Simulation summary

## GaZnMg₆ in Amm2
r2SCAN meta-GGA results
energy above the ground-state hull: 73 meV atom⁻¹
cohesion energy: 1.84 eV/atom
DOS at the Fermi level: 0.32 per eV per atom
Sommerfeld constant without mass enhancement: 6.16 mJ/(mol K²)
density: 2.89 g cm⁻³